Bi2CdGeO6 (space group Pbcn) | r2SCAN meta-GGA | energy above hull 0.0 meV/atom | cohesive energy 4.15 eV/atom | density 7.74 g/cm³ | formation energy with spin-orbit coupling -1.403 eV/atom
orthorhombic ZrGeTe4(010)/orthorhombic Bi2TeO6(010) heterojunction | r2SCAN+rVV10 with HSE06 band edges | valence offset (film less substrate) 2.61 eV | conduction offset (film less substrate) 0.279 eV
post-titanite CaGe2O5, Al substituting for Ge, crystallographic site 4e at (0, 0, 0.25), synthesis conditions most favoring the defect | r2SCAN with HSE06 band edges (remark: further charges may be stable) | formation energy with Fermi level at valence band top (charge 0) 1.98 eV | formation energy with Fermi level at valence band top (charge -1) 3.33 eV
CaErO(BO3) (space group Pnma, #62) | r2SCAN shifted to the HSE06 gap (remark: 4f levels left out) | onset of direct absorption at 1 per μm 6.34 eV | theoretical onset above band gap 0.26 eV | onset of direct absorption at 10 per μm 7.81 eV | direct absorption at 589 nm 0.00 per μm | efficiency of an ideal solar cell 0.5 μm thick by direct absorption 0.0 %
CoV2S4 (space group C2/m, #12) | r2SCAN meta-GGA | elastic constant (C44) 74.2 GPa | elastic constant (C55) 61.1 GPa | elastic constant (C66) 39.4 GPa | elastic constant (C15) -11.1 GPa | elastic constant (C25) 4.8 GPa | elastic constant (C35) -5.9 GPa
VSb(SeO3)4 (space group P2_1/c, #14) | r2SCAN meta-GGA | gap slope with pressure 15.2 meV/GPa | theoretical gap slope with log volume -0.66 eV | theoretical least direct gap slope with log volume -0.21 eV | log moment slope with log volume 0.05 | hydrostatic bulk modulus 43.4 GPa
La2Y4Sb3N2 (space group I4/mmm, #139) | r2SCAN+rVV10 | states at Fermi level with spin-orbit coupling 0.52 per eV per atom
Sr4MgRe2O12 (space group R-3m, #166) | HSE06 hybrid DFT | electronic permittivity 4.23 | refractive index 2.06 | birefringence 0.014 | reflectance below the gap 0.119 | electronic polarisability 29.3 Å³ per formula unit
CsBaVS4 (space group P2_1/m, #11) | r2SCAN+rVV10 | electron effective mass 3.80 m_e
K2AgNpCl8 (space group P2/m, #10) | r2SCAN+rVV10 | magnetisation 0.065 T
aluminum nitride (10-10)/chromium diboride interface | r2SCAN with HSE06 band edges (remark: this method failed its lab check) | electron barrier 2.35 eV | hole barrier 3.25 eV
YNi2Si2 (space group I4/mmm, #139) | r2SCAN meta-GGA | superconducting temperature at other mu star (0.10) 0.67 K | superconducting temperature at other mu star (0.16) 0.00 K